Computed values

r²SCAN run on PbGe(PO4)2 (C2/c), at 600 K finished: cubic-to-harmonic force ratio in percent at classical thermal displacements = 18, 4ph percentage of the scattering rate of heat-carrying modes = 20, off-diagonal contribution to lattice thermal conductivity in percent = 51
r²SCAN+U run on Sr2CoRuO6 (C2/m), at 600 K finished: cubic-to-harmonic force ratio in percent at classical thermal displacements = 23, 4ph percentage of the scattering rate of heat-carrying modes = 20, off-diagonal contribution to lattice thermal conductivity in percent = 27
r²SCAN run on Ag2P2O7 (No. 15), at a temperature of 300 K finished: cubic-to-harmonic force ratio in percent at classical thermal displacements = 14, 4ph percentage of the scattering rate of heat-carrying modes = 30, off-diagonal contribution to lattice thermal conductivity in percent = 13
r²SCAN+U run on MnP4O11 (P21/c), at 300 K finished: cubic-to-harmonic force ratio in percent at classical thermal displacements = 13
r²SCAN run on YSc2N3 (P-3m1), at 300 K finished: cubic-to-harmonic force ratio in percent at classical thermal displacements = 11, 4ph percentage of the scattering rate of heat-carrying modes = 5, off-diagonal contribution to lattice thermal conductivity in percent = 3
r²SCAN run on ordered In0.5Ga0.5F3 (No. 148), at a temperature of 300 K finished: cubic-to-harmonic force ratio in percent at classical thermal displacements = 19, 4ph percentage of the scattering rate of heat-carrying modes = 10, off-diagonal contribution to lattice thermal conductivity in percent = 5
r²SCAN run on Al4SiC4 (P63mc), at 300 K finished: cubic-to-harmonic force ratio in percent at classical thermal displacements = 13, 4ph percentage of the scattering rate of heat-carrying modes = 3, off-diagonal contribution to lattice thermal conductivity in percent = 1
r²SCAN+U run on MnRuO4 (No. 109), at a temperature of 600 K finished: cubic-to-harmonic force ratio in percent at classical thermal displacements = 20, 4ph percentage of the scattering rate of heat-carrying modes = 5, off-diagonal contribution to lattice thermal conductivity in percent = 5
r²SCAN run on YMoN3 (No. 26), at a temperature of 300 K finished: cubic-to-harmonic force ratio in percent at classical thermal displacements = 13, 4ph percentage of the scattering rate of heat-carrying modes = 7, off-diagonal contribution to lattice thermal conductivity in percent = 4
r²SCAN+rVV10 run on ordered MoSe1.5S0.5 (No. 187), at a temperature of 300 K finished: cubic-to-harmonic force ratio in percent at classical thermal displacements = 12, 4ph percentage of the scattering rate of heat-carrying modes = 2, off-diagonal contribution to lattice thermal conductivity in percent = 0.00
r²SCAN run on Mg3RuO6 (No. 148), at a temperature of 300 K finished: cubic-to-harmonic force ratio in percent at classical thermal displacements = 17, 4ph percentage of the scattering rate of heat-carrying modes = 7, off-diagonal contribution to lattice thermal conductivity in percent = 22
r²SCAN+rVV10 run on Cd2Sn2Sb3As (No. 5), at a temperature of 300 K finished: cubic-to-harmonic force ratio in percent at classical thermal displacements = 20, 4ph percentage of the scattering rate of heat-carrying modes = 19, off-diagonal contribution to lattice thermal conductivity in percent = 2
r²SCAN run on PbPa2O6 (No. 164), at a temperature of 300 K finished: cubic-to-harmonic force ratio in percent at classical thermal displacements = 13, 4ph percentage of the scattering rate of heat-carrying modes = 13, off-diagonal contribution to lattice thermal conductivity in percent = 18
r²SCAN run on B8 AlP, at a temperature of 600 K finished: cubic-to-harmonic force ratio in percent at classical thermal displacements = 26, 4ph percentage of the scattering rate of heat-carrying modes = 15, off-diagonal contribution to lattice thermal conductivity in percent = 13
r²SCAN run on CrP2O8 (No. 15), at a temperature of 600 K finished: cubic-to-harmonic force ratio in percent at classical thermal displacements = 20, 4ph percentage of the scattering rate of heat-carrying modes = 26, off-diagonal contribution to lattice thermal conductivity in percent = 21
r²SCAN run on CaZnPF (P4/nmm), at 300 K finished: cubic-to-harmonic force ratio in percent at classical thermal displacements = 21, 4ph percentage of the scattering rate of heat-carrying modes = 9, off-diagonal contribution to lattice thermal conductivity in percent = 5
r²SCAN+U run on Cu2NiMn3O8 (No. 166), at a temperature of 600 K finished: cubic-to-harmonic force ratio in percent at classical thermal displacements = 24, 4ph percentage of the scattering rate of heat-carrying modes = 9, off-diagonal contribution to lattice thermal conductivity in percent = 23
r²SCAN+rVV10 run on CuGa2AsTe2 (No. 119), at a temperature of 600 K finished: cubic-to-harmonic force ratio in percent at classical thermal displacements = 27, 4ph percentage of the scattering rate of heat-carrying modes = 23, off-diagonal contribution to lattice thermal conductivity in percent = 2
r²SCAN+rVV10 run on Sr3AlAs3 (No. 64), at a temperature of 300 K finished: cubic-to-harmonic force ratio in percent at classical thermal displacements = 19, 4ph percentage of the scattering rate of heat-carrying modes = 6, off-diagonal contribution to lattice thermal conductivity in percent = 12
r²SCAN run on perovskite GdInO3, at a temperature of 300 K finished: cubic-to-harmonic force ratio in percent at classical thermal displacements = 16, 4ph percentage of the scattering rate of heat-carrying modes = 26, off-diagonal contribution to lattice thermal conductivity in percent = 32
r²SCAN+rVV10 run on LaEuI4 (C2/c), at 300 K finished: cubic-to-harmonic force ratio in percent at classical thermal displacements = 21, 4ph percentage of the scattering rate of heat-carrying modes = 7, off-diagonal contribution to lattice thermal conductivity in percent = 16
r²SCAN run on Na4B2O5 (No. 15), at a temperature of 300 K finished: cubic-to-harmonic force ratio in percent at classical thermal displacements = 15, 4ph percentage of the scattering rate of heat-carrying modes = 20, off-diagonal contribution to lattice thermal conductivity in percent = 32
r²SCAN run on Mg3Ti2O7 (No. 36), at a temperature of 600 K finished: cubic-to-harmonic force ratio in percent at classical thermal displacements = 20, 4ph percentage of the scattering rate of heat-carrying modes = 18, off-diagonal contribution to lattice thermal conductivity in percent = 54
r²SCAN run on double perovskite Nd2MgTiO6, at a temperature of 300 K finished: cubic-to-harmonic force ratio in percent at classical thermal displacements = 14, 4ph percentage of the scattering rate of heat-carrying modes = 6, off-diagonal contribution to lattice thermal conductivity in percent = 9
r²SCAN+rVV10 run on BiSeBr (No. 62), at a temperature of 300 K finished: cubic-to-harmonic force ratio in percent at classical thermal displacements = 18, 4ph percentage of the scattering rate of heat-carrying modes = 14, off-diagonal contribution to lattice thermal conductivity in percent = 9
r²SCAN run on TmBi2O4Br (P4/mmm), at 300 K finished: cubic-to-harmonic force ratio in percent at classical thermal displacements = 15, 4ph percentage of the scattering rate of heat-carrying modes = 10, off-diagonal contribution to lattice thermal conductivity in percent = 4
r²SCAN run on Y2WO6 (No. 136), at a temperature of 300 K finished: cubic-to-harmonic force ratio in percent at classical thermal displacements = 15, 4ph percentage of the scattering rate of heat-carrying modes = 7, off-diagonal contribution to lattice thermal conductivity in percent = 7
r²SCAN+rVV10 run on Sc2Te3 (No. 11), at a temperature of 600 K finished: cubic-to-harmonic force ratio in percent at classical thermal displacements = 28, 4ph percentage of the scattering rate of heat-carrying modes = 9, off-diagonal contribution to lattice thermal conductivity in percent = 8
r²SCAN run on CaSO3 (No. 14), at a temperature of 300 K finished: cubic-to-harmonic force ratio in percent at classical thermal displacements = 14, 4ph percentage of the scattering rate of heat-carrying modes = 12, off-diagonal contribution to lattice thermal conductivity in percent = 11
r²SCAN run on LiGdP4O12 (No. 15), at a temperature of 300 K finished: cubic-to-harmonic force ratio in percent at classical thermal displacements = 13, 4ph percentage of the scattering rate of heat-carrying modes = 14, off-diagonal contribution to lattice thermal conductivity in percent = 12
r²SCAN run on Ca2RhZrO6 (No. 14), at a temperature of 300 K finished: cubic-to-harmonic force ratio in percent at classical thermal displacements = 16, 4ph percentage of the scattering rate of heat-carrying modes = 7, off-diagonal contribution to lattice thermal conductivity in percent = 9
r²SCAN+U run on nickelaustinite CaNi(AsO4)(OH), at a temperature of 300 K finished: cubic-to-harmonic force ratio in percent at classical thermal displacements = 17, 4ph percentage of the scattering rate of heat-carrying modes = 6, off-diagonal contribution to lattice thermal conductivity in percent = 13